{"formula": "Cu2ZnGeSTe3", "sg": "Cm", "case": "-1.2% biaxial strain in the (001) plane", "xc": "r²SCAN", "longest Cu bond length in the first coordination shell [Å]": 2.574, "(001) out-of-plane strain [%]": 1.393}